* Rh2Mg3Ba in P4/nmm: r²SCAN net moment 0.26 μB/formula unit
* GaTi2N in P63/mmc: r²SCAN net moment 0.00 μB/formula unit
* Al2SrP2 in P63/mmc: r²SCAN net moment 0.00 μB/formula unit
* VCl3 in R-3: HSEsol net moment 2.0 μB/formula unit